Simulation summary

KAs$_{4}$O$_{6}$I (space group P6/mmm, hexagonal); PET-OMat-S (machine-learned potential); unit-cell volume (12 atoms) 238.3 Å³
Y$_{3}$ScGa$_{2}$N$_{6}$ (space group Pmmm, orthorhombic); r2SCAN meta-GGA; cell volume (Z = 1) 153.2 Å³
GaAlBSb$_{3}$ (space group Cm, monoclinic); HSE06 hybrid DFT; cell volume (Z = 2) 299.7 Å³
InGaPAs (space group P-4m2, tetragonal); DFT-LDA; unit cell volume 187.9 Å³; number of formula units Z 2
Ta$_{3}$TiC$_{2}$Pb$_{2}$ (space group P3m1, trigonal); HSEsol; unit cell volume (Z = 1) 125.2 Å³; volume per atom 15.65 Å³
rutile vanadium dioxide; GGA-PBEsol; unit-cell volume (Z = 2) 57.70 Å³; volume per atom 9.616 Å³
Ga$_{6}$P$_{5}$N (space group P31m, trigonal); GGA-PBE; unit cell volume 228.4 Å³; number of atoms in the cell 12; volume per atom 19.04 Å³
HfPd$_{6}$Zn (space group P4/mmm, tetragonal); DFT-LDA; conventional cell volume 115.4 Å³; number of atoms in the cell 8